First-principles data

Compound & Symmetry & Theory & Result \\
\hline
cubic Rb2TiF6 & Fm-3m & DFT-r2SCAN & conventional cell volume 630.4 Å³; number of atoms in the cell 36; volume per atom 17.51 Å³ \\
CsCuCdSe2 & I-4m2 & DFT-r2SCAN & conventional cell volume (10 atoms) 273.8 Å³; volume per atom 27.38 Å³ \\
AuInSSe & R3m & PET-OMat-S (machine-learned potential) & volume of the conventional unit cell (hexagonal axes) 257.1 Å³; number of formula units Z 3; volume per atom 21.43 Å³ \\
GeO$_{4}$Zr & Cmmm & DFT-HSE06 & volume of the conventional unit cell 132.6 Å³; number of formula units Z 2 \\